Computed values

crystal & space group & functional & result \\
\hline
Zr4C2TeSe & P-6m2 & HSE06 & unit cell volume 136.5 Å³; number of formula units Z 1 \\
monoclinic C$_{4}$H$_{6}$CoO$_{6}$ & P2$_{1}$/c & r2SCAN+U+rVV10 & unit cell volume 296.1 Å³; number of formula units Z 2 \\
Hf$_{2}$Ni$_{4}$ZnIn & #164 & MACE-MPA-0 (machine-learned potential) & unit cell volume 121.8 Å³; number of atoms in the cell 8; volume per atom 15.23 Å³ \\
AgHgBeInTe4 & I-4 & r²SCAN & unit cell volume (16 atoms) 496.6 Å³ \\
rhombohedral TaLi$_{7}$O$_{6}$ & R3 & PBEsol & unit cell volume (hexagonal axes, 42 atoms) 384.3 Å³ \\
GeTiO3 & R-3 & rev-vdW-DF2 & unit cell volume (hexagonal axes) 424.9 Å³; number of atoms in the cell 30; volume per atom 14.16 Å³ \\
orthorhombic SiC & Pnma & HSE06 & unit cell volume 253.2 Å³; number of formula units Z 12 \\
VWCN & R3m & LAK & unit cell volume (hexagonal axes, Z = 3) 119.8 Å³ \\
monoclinic GeSi$_{5}$ & P2/c & GFN1-xTB (tight binding) & unit cell volume 268.7 Å³; number of formula units Z 2 \\
orthorhombic Cu$_{3}$BaO$_{4}$ & Cmmm & CHGNet 0.3.0 (machine-learned potential) & unit cell volume 243.5 Å³; number of formula units Z 2 \\
monoclinic BaCsTe$_{2}$ & C2/m & HSEsol & unit cell volume 775.5 Å³; number of atoms in the cell 16 \\
rhombohedral RhRbSe$_{2}$ & R$\bar{3}$m & PBE0 & unit cell volume (hexagonal axes, 12 atoms) 286.1 Å³ \\
orthorhombic Mo$_{13}$Cu$_{3}$ & Amm2 & HSE06 & unit cell volume (Z = 2) 476.5 Å³ \\
CaMn2O4 & Cmcm & r2SCAN+rVV10 & unit cell volume (28 atoms) 292.6 Å³; volume per atom 10.45 Å³ \\
monoclinic FeY$_{2}$C$_{2}$ & C2/m & PBEsol & unit cell volume 301.4 Å³; number of formula units Z 4 \\
orthorhombic PbZrCu$_{2}$Au$_{4}$Te$_{8}$ & Amm2 & HSE06 & unit cell volume 986.7 Å³; number of formula units Z 2; volume per atom 30.84 Å³ \\
tetragonal Ga$_{2}$O$_{3}$ & I4/m & r²SCAN & unit cell volume (Z = 8) 556.8 Å³ \\
monoclinic TiUO$_{5}$ & C2/c & r2SCAN+rVV10 & unit cell volume 360.6 Å³; number of formula units Z 4 \\
rhombohedral BiPbNi$_{3}$Se$_{2}$ & R$\bar{3}$m & r²SCAN & unit cell volume (hexagonal axes, Z = 3) 395.2 Å³ \\
hexagonal ReMoSe$_{4}$ & P$\bar{6}$m2 & rev-vdW-DF2 & unit cell volume (6 atoms) 121.3 Å³ \\
orthorhombic AgLaBaS$_{3}$ & Cmcm & HSE06 & unit cell volume (Z = 4) 632.9 Å³ \\
tetragonal Al$_{3}$MgSr & I$\bar{4}$m2 & PBEsol & unit cell volume (Z = 2) 230.6 Å³ \\
Li2MoO4 & I-42m & PBE & unit cell volume (14 atoms) 196.0 Å³ \\
orthorhombic In$_{5}$AuLa$_{6}$ & Immm & r²SCAN & unit cell volume 730.3 Å³; number of formula units Z 2 \\
Nd2FeCoO6 & P4/mmm & PBEsol & unit cell volume 105.6 Å³; number of formula units Z 1 \\
trigonal MoWSe$_{2}$Te$_{2}$ & P3m1 & PBE+D3(BJ) & unit cell volume 131.7 Å³; number of formula units Z 1 \\
triclinic Cu$_{2}$SiSeS$_{3}$ & P1 & r²SCAN & unit cell volume (7 atoms) 136.6 Å³ \\
hexagonal GaPt$_{2}$Ag$_{4}$Si & P$\bar{6}$m2 & r2SCAN+rVV10+SOC & unit cell volume 135.5 Å³; number of atoms in the cell 8 \\
trigonal Ti$_{2}$CrTe$_{6}$ & P$\bar{3}$m1 & r2SCAN+rVV10 & unit cell volume 241.4 Å³; number of formula units Z 1 \\
MgCo2Zn3Sn2 & P3m1 & MACE-MPA-0 (machine-learned potential) & unit cell volume 129.6 Å³; number of formula units Z 1; volume per atom 16.20 Å³ \\
trigonal InCdTlBr$_{6}$ & P312 & PET-OMAD-S (machine-learned potential) & unit cell volume 302.9 Å³; number of atoms in the cell 9; volume per atom 33.65 Å³ \\
rhombohedral SnSe$_{2}$ & R$\bar{3}$m & r2SCAN+D3(BJ) & unit cell volume (hexagonal axes, Z = 3) 240.5 Å³ \\